{"formula": "K₂PtS₂", "sg": "No. 71", "xc": "r2SCAN, of the electrons alone, at long wavelengths", "birefringence δ": 0.846, "refractive index": 2.240}